monoclinic VCsHP3O10 in #15 by r²SCAN+U => me* (DOS) 15 m0, effective density of states for electrons at T = 300 K 1.5e+21 per cm³, spacing of the two lowest conduction bands in the spin channel of the CBM 1.25 eV, mh* 24 m0, density of states effective mass of holes 14 m0, VB effective density of states at 300 K 1.4e+21 per cm³
orthorhombic Ga3In2As3S3 in #25, holes by HSE06 + SOC => thermoelectric power (TEP) at 600 K with doping of 1e+18 per cubic centimetre 502 μV K⁻¹, thermoelectric power (TEP) at 600 K with doping of 1e+19 per cubic centimetre 305 μV K⁻¹, thermoelectric power (TEP) at 600 K with doping of 1e+20 per cubic centimetre 127 μV K⁻¹, thermoelectric power (TEP) at 600 K with doping of 1e+21 per cubic centimetre 80 μV K⁻¹
Y2NiRuO6 in P21/c by r²SCAN+U shifted to the HSE06 gap => calculated optical absorption onset relative to Eg 0.11 eV, absorption threshold for vertical transitions at α = 10 μm⁻¹ 2.06 eV, direct absorption coefficient at 589 nm 14 per μm, maximum theoretical PV efficiency for a 0.5-micrometer-thick absorber (direct absorption only) 16.4 %
rhombohedral NpSc3Na3Se8 in #166 by r²SCAN+rVV10 => net spin moment 0.00 μB/atom
tetragonal InPd4La2Si3 in #115 by DFT (r2SCAN) => ε″ (interband, 3 eV) 6.4, ε″ (interband, 5 eV) 7.4
amorphous SiSrTiOxNy (Si:Sr:Ti = 64:29:7, O:N = 70:30) by hybrid DFT (HSE06) (remark: a learned potential made the glass) => calculated bandgap energy with band tails included 3.486 eV
monoclinic Au6AgCu2 in #12 by DFT (r2SCAN) => 450 nm reflectance 47 %, 550 nm reflectance 61 %, 633 nm reflectance 75 %, 650 nm reflectance 79 %
monoclinic Bi2TmTl3Se6 in #12 by r²SCAN+rVV10 shifted to the HSE06 gap => nb(589 nm) 4.44, refractive index at 589 nm normal to the bc plane 4.47, refractive index nc at 589 nm 4.68
orthorhombic Nb2CuLaO7Cl in #55 by r²SCAN+U => Vzz(La) 7.80 ×10²¹ V/m², quadrupole asymmetry parameter for lanthanum 0.91, magnitude of the La quadrupole coupling constant 38.8 MHz, highest La NQR frequency 7.58 MHz, Vzz(Cu) -10.3 ×10²¹ V/m², quadrupole asymmetry parameter for copper 0.09
rhombohedral NdRbS2 in #166 by r²SCAN+rVV10 => heat of formation -2.13 eV/atom
tetragonal SnCs2Br2F4 in #139 by r²SCAN+rVV10 => hull distance 45 meV atom⁻¹, atomization energy per atom 3.77 eV/atom, calculated density 4.65 g/cc, ΔEf with SOC -2.485 eV/atom
D023 MnPd3 in I4/mmm by rMS-RPBEl => calculated bandgap 0.00 eV
w-AlN, substitutional Ni impurity at the Al site by DD-RSH-CAM => zero-phonon line (ZPL) for electron capture at q = 0 4.25 eV, lattice reorganization energy λ (e⁻ capture, initial q = 0) 0.85 eV, mean energy of the phonons coupled to electron capture by a center of charge 0 91 meV, HR factor S, lower limit (e⁻ capture, charge state 0) 9.4, classical electron capture barrier for charge state 0 3.39 eV, Eem (radiative e⁻ capture, initial charge 0) 3.40 eV
wurtzite CdS in #186, +2% uniaxial deformation along [11-20] by DFT (r2SCAN) => avg. transverse strain εT -0.752 %
CH8CuN2O5P2 in C2/c by r²SCAN+rVV10 => heat of formation -0.85 eV/atom
rock-salt PbTe in Fm-3m, (210) surface, ending in PbTe over PbTe by r²SCAN+rVV10 => outward displacement of the outermost Pb atoms relative to the slab centre -0.23 angstrom, outward displacement of the outermost Te atoms relative to the slab centre 0.01 angstrom